First-principles data

r²SCAN run on BBrMg2N2 [C2/c] finished: vib. entropy (50 K) = 11.4 J/(mol K), vib. entropy (100 K) = 36.6 J/(mol K), vib. entropy (200 K) = 84.6 J/(mol K), vib. entropy (298 K) = 124.2 J/(mol K), vib. entropy (600 K) = 208.8 J/(mol K), vib. entropy (1000 K) = 279.0 J/(mol K)
r²SCAN run on Co2CuNi [R-3m] finished: distance to the convex hull = 95 meV atom⁻¹, atomisation energy per atom = 4.42 eV per atom, DOS at E_F = 0.85 per eV per atom, band value of the electronic specific heat coefficient = 8.00 mJ/(mol K²), mass density = 9.14 g/cc
r²SCAN run on Ga2Ni6Tm3 [Im-3m] finished: distance to the convex hull = 0.0 meV atom⁻¹, DOS at E_F = 0.55 per eV per atom, band value of the electronic specific heat coefficient = 14.3 mJ/(mol K²), mass density = 9.91 g/cc
r²SCAN run on Sr2Pd4Sb3As [P-4m2] finished: distance to the convex hull = 12 meV atom⁻¹, atomisation energy per atom = 3.88 eV per atom, DOS at E_F = 0.43 per eV per atom, band value of the electronic specific heat coefficient = 10.0 mJ/(mol K²), mass density = 7.63 g/cc, heat of formation with spin-orbit effects included = -0.822 eV per atom
PBEsol+DMFT run on 1T-palladium diselenide (PdSe2), pressurized to 4 GPa finished: Sommerfeld parameter γ = 3.102 mJ/(mol K²)
r²SCAN run on Ni12Ge3Sb [P4/mmm] finished: distance to the convex hull = 13 meV atom⁻¹, atomisation energy per atom = 4.58 eV per atom, DOS at E_F = 0.33 per eV per atom, band value of the electronic specific heat coefficient = 12.3 mJ/(mol K²), mass density = 9.50 g/cc, heat of formation with spin-orbit effects included = -0.201 eV per atom
r²SCAN run on Mn7Co [Im-3m] finished: distance to the convex hull = 66 meV atom⁻¹, atomisation energy per atom = 3.44 eV per atom, DOS at E_F = 0.85 per eV per atom, band value of the electronic specific heat coefficient = 16.00 mJ/(mol K²), mass density = 6.61 g/cc
r²SCAN run on Cu3GeS2Se2 [Fmm2] finished: distance to the convex hull = 5 meV atom⁻¹, atomisation energy per atom = 3.68 eV per atom, DOS at E_F = 0.56 per eV per atom, band value of the electronic specific heat coefficient = 10.48 mJ/(mol K²), mass density = 5.18 g/cc
PBEsol+DMFT run on AuCoP [F-43m] finished: Sommerfeld parameter γ = 27.828 mJ/(mol K²)
r²SCAN run on In3O4 [Fd-3m] finished: distance to the convex hull = 117 meV atom⁻¹, atomisation energy per atom = 4.30 eV per atom, DOS at E_F = 0.19 per eV per atom, band value of the electronic specific heat coefficient = 3.08 mJ/(mol K²), mass density = 6.82 g/cc
PET-OMat, harmonic, at constant volume, on a structure that the potential relaxed and DFT didn't run on CrMoTi2 [Pmma] finished: MLIP harmonic C_V(298 K) = 92.4 J/(mol K)
r2SCAN+U run on CuFeAlO4 [P4122] finished: C_V at 50 K = 14.7 J/(mol K), C_V at 100 K = 42.7 J/(mol K), C_V at 200 K = 98.7 J/(mol K), C_V at 298 K = 130.2 J/(mol K), C_V at 600 K = 161.0 J/(mol K), C_V at 1000 K = 169.4 J/(mol K)
r²SCAN run on GeS3Sc4 [I4/mmm] finished: distance to the convex hull = 0.0 meV atom⁻¹, atomisation energy per atom = 5.46 eV per atom, DOS at E_F = 0.37 per eV per atom, band value of the electronic specific heat coefficient = 6.96 mJ/(mol K²), mass density = 3.90 g/cc
r²SCAN run on BaCaSn [P4/nmm] finished: vib. entropy (50 K) = 26.7 J/(mol K), vib. entropy (100 K) = 62.4 J/(mol K), vib. entropy (200 K) = 108.6 J/(mol K), vib. entropy (298 K) = 137.4 J/(mol K), vib. entropy (600 K) = 189.0 J/(mol K), vib. entropy (1000 K) = 227.1 J/(mol K)
PBEsol+DMFT run on HfMo5 [Cmmm] finished: Sommerfeld parameter γ = 6.780 mJ/(mol K²)
PET-OMAD-S (machine-learned potential) run on C3NbSi2 [I-4m2] finished: min. optical phonon freq. at Γ (imag. as negative) = 173.4 cm^-1, mean linear expansion coefficient α at 300 K = 1.163 ×10⁻⁶ K⁻¹, heat-capacity-weighted average of the mode Grüneisen parameters at 300 K = 0.305, heat capacity at constant pressure (300 K) = 96.66 J/(mol K), entropy at 298.15 K = 84.18 J/(mol K)